formula	symmetry	functional	conventional cell volume [Å³]	number of formula units Z
Rb2Mn3O7	P-42_1m	PBE+U	445.9	2